Computed values

HSE06 with spin–orbit coupling run on AgAlGeTe4 (I-4) finished: intrinsic conductivity per unit relaxation time (σ/τ) at T = 600 K = 0.00046 ×10¹⁸ per Ω m s, intrinsic conductivity per unit relaxation time (σ/τ) at T = 900 K = 0.016 ×10¹⁸ per Ω m s
r²SCAN with spin–orbit coupling run on SrPdP₂O₇ (Imma) (remark: The undoped crystal's own electrons and holes change the coefficient by 10 μV/K or more up to 10¹⁹ per cm³ at 900 K, and the second set's often at heavier doping and lower temperature too. Those values hang on the gap, and on giving electrons and holes the same relaxation time. r2SCAN usually makes a gap too narrow. HSE06 gives these bands a gap of 2.55 eV) finished: intrinsic electrical conductivity in the a direction divided by the relaxation time at 600 K = 0.0098 ×10¹⁸ per Ω m s, intrinsic electrical conductivity in the a direction divided by the relaxation time at 900 K = 0.27 ×10¹⁸ per Ω m s, b-axis electrical conductivity per relaxation time σ/τ of the undoped material at 600 K = 5e-05 ×10¹⁸ per Ω m s, b-axis electrical conductivity per relaxation time σ/τ of the undoped material at 900 K = 0.0012 ×10¹⁸ per Ω m s, ratio of c-axis electrical conductivity to relaxation time at 600 K without doping = 0.00039 ×10¹⁸ per Ω m s, ratio of c-axis electrical conductivity to relaxation time at 900 K without doping = 0.0069 ×10¹⁸ per Ω m s
HSE06 with spin–orbit coupling run on Ba2Sr2P2O (I4/mmm) finished: intrinsic conductivity per unit relaxation time (σ/τ) at T = 600 K = 3.2e-05 ×10¹⁸ per Ω m s, intrinsic conductivity per unit relaxation time (σ/τ) at T = 900 K = 0.0030 ×10¹⁸ per Ω m s
r²SCAN with spin–orbit coupling run on TiP-type HfAs (remark: The undoped crystal's own electrons and holes change the coefficient by 10 μV/K or more up to 10²¹ per cm³ at 300 K, up to 10²¹ at 600 K and up to 10²¹ at 900 K, and the second set's often at heavier doping and lower temperature too. Those values, of which some even have their sign reversed, hang on the overlap, and on giving electrons and holes the same relaxation time. r2SCAN can close a real gap. HSE06 gives these bands no gap) finished: intrinsic conductivity per unit relaxation time (σ/τ) at room temperature = 140 ×10¹⁸ per Ω m s, intrinsic conductivity per unit relaxation time (σ/τ) at T = 600 K = 150 ×10¹⁸ per Ω m s, intrinsic conductivity per unit relaxation time (σ/τ) at T = 900 K = 160 ×10¹⁸ per Ω m s
HSE06 with spin–orbit coupling run on BaAu₂SnS₄ (I222) finished: intrinsic conductivity per unit relaxation time (σ/τ) at T = 900 K = 0.00042 ×10¹⁸ per Ω m s
r²SCAN with spin–orbit coupling run on LaZnSbO (P4/nmm) (remark: The undoped crystal's own electrons and holes change the coefficient by 10 μV/K or more up to 10¹⁹ per cm³ at 300 K, up to 10²⁰ at 600 K and up to 10²⁰ at 900 K, and the second set's often at heavier doping and lower temperature too. Those values, of which some even have their sign reversed, hang on the gap, and on giving electrons and holes the same relaxation time. r2SCAN can close a real gap. HSE06 gives these bands a gap of 0.36 eV) finished: intrinsic electrical conductivity in the a direction divided by the relaxation time at room temperature = 1.5 ×10¹⁸ per Ω m s, intrinsic electrical conductivity in the a direction divided by the relaxation time at 600 K = 4.6 ×10¹⁸ per Ω m s, intrinsic electrical conductivity in the a direction divided by the relaxation time at 900 K = 8.7 ×10¹⁸ per Ω m s, ratio of c-axis electrical conductivity to relaxation time at room temperature without doping = 0.12 ×10¹⁸ per Ω m s, ratio of c-axis electrical conductivity to relaxation time at 600 K without doping = 0.26 ×10¹⁸ per Ω m s, ratio of c-axis electrical conductivity to relaxation time at 900 K without doping = 0.39 ×10¹⁸ per Ω m s
r²SCAN with spin–orbit coupling run on Ag2GaAlTe4 (I-4) finished: intrinsic conductivity per unit relaxation time (σ/τ) at T = 600 K = 9.4e-05 ×10¹⁸ per Ω m s, intrinsic conductivity per unit relaxation time (σ/τ) at T = 900 K = 0.0057 ×10¹⁸ per Ω m s
r²SCAN with spin–orbit coupling run on Cu₂MgSn₃S₈ (R-3m) (remark: The undoped crystal's own electrons and holes change the coefficient by 10 μV/K or more up to 10¹⁸ per cm³ at 600 K and up to 10¹⁹ at 900 K, and the second set's often at heavier doping and lower temperature too. Those values, of which some even have their sign reversed, hang on the gap, and on giving electrons and holes the same relaxation time. r2SCAN usually makes a gap too narrow. HSE06 gives these bands a gap of 1.40 eV) finished: intrinsic electrical conductivity in the a direction divided by the relaxation time at 600 K = 0.0071 ×10¹⁸ per Ω m s, intrinsic electrical conductivity in the a direction divided by the relaxation time at 900 K = 0.17 ×10¹⁸ per Ω m s, ratio of c-axis electrical conductivity to relaxation time at 600 K without doping = 0.0073 ×10¹⁸ per Ω m s, ratio of c-axis electrical conductivity to relaxation time at 900 K without doping = 0.16 ×10¹⁸ per Ω m s
r²SCAN with spin–orbit coupling run on Hg₃SeS₂ (Cc) (remark: The undoped crystal's own electrons and holes change the coefficient by 10 μV/K or more up to 10¹⁹ per cm³ at 300 K, up to 10²⁰ at 600 K and up to 10²⁰ at 900 K, and the second set's often at heavier doping and lower temperature too. Those values, of which some even have their sign reversed, hang on the overlap, and on giving electrons and holes the same relaxation time. r2SCAN can close a real gap) finished: electrical conductivity per relaxation time σ/τ of the undoped material in its most conductive direction at room temperature = 0.95 ×10¹⁸ per Ω m s, electrical conductivity per relaxation time σ/τ of the undoped material in its most conductive direction at 600 K = 2.3 ×10¹⁸ per Ω m s, electrical conductivity per relaxation time σ/τ of the undoped material in its most conductive direction at 900 K = 4.1 ×10¹⁸ per Ω m s, second-largest principal value of intrinsic σ/τ at room temperature = 0.90 ×10¹⁸ per Ω m s, second-largest principal value of intrinsic σ/τ at 600 K = 2.3 ×10¹⁸ per Ω m s, second-largest principal value of intrinsic σ/τ at 900 K = 4.0 ×10¹⁸ per Ω m s
HSE06 with spin–orbit coupling run on BaGe₂P₂ (P4₂mc) finished: intrinsic electrical conductivity in the a direction divided by the relaxation time at 600 K = 2.7e-05 ×10¹⁸ per Ω m s, intrinsic electrical conductivity in the a direction divided by the relaxation time at 900 K = 0.0030 ×10¹⁸ per Ω m s, ratio of c-axis electrical conductivity to relaxation time at 600 K without doping = 2e-05 ×10¹⁸ per Ω m s, ratio of c-axis electrical conductivity to relaxation time at 900 K without doping = 0.0019 ×10¹⁸ per Ω m s
r²SCAN with spin–orbit coupling run on LuAsSe (Pnma) (remark: The undoped crystal's own electrons and holes change the coefficient by 10 μV/K or more up to 10¹⁹ per cm³ at 300 K, up to 10²⁰ at 600 K and up to 10²⁰ at 900 K, and the second set's often at heavier doping and lower temperature too. Those values, of which some even have their sign reversed, hang on the gap, and on giving electrons and holes the same relaxation time. r2SCAN usually makes a gap too narrow) finished: ratio of c-axis electrical conductivity to relaxation time at room temperature without doping = 2.4 ×10¹⁸ per Ω m s, ratio of c-axis electrical conductivity to relaxation time at 600 K without doping = 8.7 ×10¹⁸ per Ω m s, ratio of c-axis electrical conductivity to relaxation time at 900 K without doping = 19 ×10¹⁸ per Ω m s
r²SCAN with spin–orbit coupling run on BaSb₃ (C2/m) (remark: The undoped crystal's own electrons and holes change the coefficient by 10 μV/K or more up to 10²⁰ per cm³ at 300 K, up to 10²⁰ at 600 K and up to 10²¹ at 900 K, and the second set's often at heavier doping and lower temperature too. Those values, of which some even have their sign reversed, hang on the overlap, and on giving electrons and holes the same relaxation time. r2SCAN can close a real gap. HSE06 gives these bands no gap) finished: undoped conductivity-to-relaxation-time ratio in the third most conductive principal direction at room temperature = 17 ×10¹⁸ per Ω m s, undoped conductivity-to-relaxation-time ratio in the third most conductive principal direction at 600 K = 19 ×10¹⁸ per Ω m s, undoped conductivity-to-relaxation-time ratio in the third most conductive principal direction at 900 K = 21 ×10¹⁸ per Ω m s